Simulation summary

crystal; space group; method; total magnetic moment per atom [μ_B/atom]
cubic Zr6Co7Al16; Fm-3m; r²SCAN; 0.25
triclinic BaTeO2(SO4); P1; r²SCAN; 0.00
hexagonal SrIr; P63/mmc; r²SCAN+rVV10; 0.00
ThFe5; P6/mmm; r²SCAN; 1.93